{"compound": "Sc₄NSe₃", "space_group": "Cmmm, no. 65", "method": "r²SCAN", "unit-cell volume (16 atoms) [Å³]": 289.1}
{"compound": "SnNbS₂Se₂", "space_group": "P3̄m1, no. 164", "method": "rev-vdW-DF2", "unit-cell volume [Å³]": 133.3, "number of atoms in the cell": 6}
{"compound": "CdLiCsF₄", "space_group": "P4/mmm, no. 123", "method": "rVV10", "volume of the unit cell [Å³]": 139.0, "number of formula units Z": 1, "volume per atom [Å³]": 19.86}
{"compound": "ScHf₂Ge₄VSe₁₂", "space_group": "Pm, no. 6", "method": "r2SCAN+rVV10", "unit cell volume [Å³]": 500.6, "number of formula units Z": 1}
{"compound": "SnPb₂F₆", "space_group": "Imm2, no. 44", "method": "GGA-PBE", "cell volume V [Å³]": 322.6, "number of atoms in the cell": 18, "volume per atom [Å³]": 17.92}
{"compound": "MgScRhPt", "space_group": "P-42m", "method": "PET-OMAD-S (machine-learned potential)", "cell volume V [Å³]": 251.4, "number of formula units Z": 4}
{"compound": "EuF₃", "space_group": "P6₃/mmc, no. 194", "method": "r²SCAN", "cell volume [Å³]": 98.16, "number of atoms in the cell": 8}
{"compound": "SmAgUO5", "space_group": "Cc", "method": "r²SCAN", "volume of the conventional unit cell [Å³]": 503.4, "number of atoms in the cell": 32, "volume per atom [Å³]": 15.73}
{"compound": "BiTi₇", "space_group": "Cmmm, no. 65", "method": "r2SCAN+rVV10", "unit-cell volume (16 atoms) [Å³]": 290.6, "volume per atom [Å³]": 18.16}
{"compound": "rock-salt SrSe", "space_group": "Fm-3m", "method": "HSE", "cell volume (Z = 4) [Å³]": 247.1}
{"compound": "Ti₆KC₄O₄", "space_group": "P2₁/m, no. 11", "method": "r²SCAN", "unit cell volume [Å³]": 360.0, "number of atoms in the cell": 30, "volume per atom [Å³]": 12.00}
{"compound": "GaInSc₂O₆", "space_group": "R3, no. 146", "method": "MACE-MPA-0+D3(BJ) (machine-learned potential)", "conventional cell volume (hexagonal axes, 30 atoms) [Å³]": 346.2}
{"compound": "cubic Laves phase Al₂La", "method": "GGA-PBE", "cell volume [Å³]": 541.2, "number of formula units Z": 8}
{"compound": "Cu2CrTi3(PO4)6", "space_group": "R3", "method": "r2SCAN+U", "unit cell volume (hexagonal axes) [Å³]": 1311, "number of formula units Z": 3}
{"compound": "Hf₄Cr₃Au₂Si₃O₂₄", "space_group": "P1, no. 1", "method": "r²SCAN", "cell volume V (Z = 2) [Å³]": 1116}
{"compound": "NbTaSc₂O₈", "space_group": "P2, no. 3", "method": "MACE-MPA-0 (machine-learned potential)", "conventional cell volume [Å³]": 144.2, "number of formula units Z": 1}
{"compound": "Li₂Sr₂SiGe", "space_group": "P4mm, no. 99", "method": "WC", "conventional cell volume (6 atoms) [Å³]": 143.8, "volume per atom [Å³]": 23.97}
{"compound": "Al₂La₆O", "space_group": "Fm3̄m, no. 225", "method": "r²SCAN", "conventional cell volume [Å³]": 1036, "number of atoms in the cell": 36}
{"compound": "Cr₃VNb₂W₂C₆", "space_group": "Pm, no. 6", "method": "GGA-PBEsol", "unit-cell volume (Z = 1) [Å³]": 143.5}
{"compound": "cubic perovskite CsGeBr₃", "method": "GGA-PBE", "volume of the conventional unit cell [Å³]": 176.4, "number of atoms in the cell": 5, "volume per atom [Å³]": 35.28}
{"compound": "ScAlN2", "space_group": "Pmmn", "method": "MS2", "cell volume [Å³]": 79.28, "number of formula units Z": 2}
{"compound": "CuCoCaSi₂", "space_group": "I4̄m2, no. 119", "method": "HSE", "remark": "doubtful: a missing or small moment may come from starting with too little spin, or none", "unit cell volume [Å³]": 154.0, "number of formula units Z": 2}
{"compound": "In₅P₃S₃", "space_group": "Cm, no. 8", "method": "r²SCAN", "unit-cell volume [Å³]": 582.6, "number of formula units Z": 2, "volume per atom [Å³]": 26.48}
{"compound": "Hf4PtCo", "space_group": "P4/mmm", "method": "r²SCAN", "unit cell volume [Å³]": 111.6, "number of formula units Z": 1}
{"compound": "SiGeO4", "space_group": "Cmmm", "method": "SevenNet-0+D3(BJ) (machine-learned potential)", "unit cell volume [Å³]": 104.6, "number of formula units Z": 2, "volume per atom [Å³]": 8.720}
{"compound": "BiBr₃", "space_group": "P2₁/c, no. 14", "method": "r2SCAN+D4", "unit-cell volume [Å³]": 523.0, "number of formula units Z": 4}
{"compound": "TiNiBa₂O₅", "space_group": "P4/mmm, no. 123", "method": "r2SCAN+rVV10", "unit-cell volume (9 atoms) [Å³]": 120.1, "volume per atom [Å³]": 13.35}
{"compound": "InY₄Te₂S", "space_group": "I4/mmm, no. 139", "method": "PET-OMat-S (machine-learned potential)", "unit cell volume [Å³]": 442.5, "number of atoms in the cell": 16}
{"compound": "GaAcO₃", "space_group": "Pm3̄m, no. 221", "method": "r²SCAN", "unit-cell volume [Å³]": 61.50, "number of atoms in the cell": 5}
{"compound": "ThLuN₂", "space_group": "I4₁/amd, no. 141", "method": "r²SCAN", "cell volume (16 atoms) [Å³]": 246.9}
{"compound": "SnAuLa", "space_group": "P6₃mc, no. 186", "method": "r²SCAN", "volume of the unit cell (Z = 6) [Å³]": 497.7, "volume per atom [Å³]": 27.65}
{"compound": "NbBa₃As₃O", "space_group": "Pnma, no. 62", "method": "HSE", "cell volume [Å³]": 1025, "number of atoms in the cell": 32, "volume per atom [Å³]": 32.03}